Calculated properties

At the SevenNet-0 (machine-learned potential) level, InN2Sc in P4/nmm shows a K_0 of 180 GPa. In the lab, AlRu (Pm-3m) at ambient pressure shows a bulk modulus of 208 GPa. At the LDA level, B2 AlRu in Pm-3m (at 12 GPa) shows a K_0 of 286 GPa. At the MACE-MPA-0 (machine-learned potential) level, SiTaZr in Ima2 shows a K_0 of 161 GPa. According to GGA-PBEsol, GaInSe4Tl2 in I-42m has a K_0 of 31 GPa.